AgCuO4 in Amm2 by GGA-PBE -> unit cell volume 130.6 Å³, number of formula units Z 2